1. Au2GaInTe4 (I-42m): DFT (LDA) volume of the unit cell 485.3 Å³, number of atoms in the cell 16, volume per atom 30.33 Å³
2. Mg3MoN4 (Pmmn): DFT-r2SCAN volume of the unit cell (Z = 2) 161.3 Å³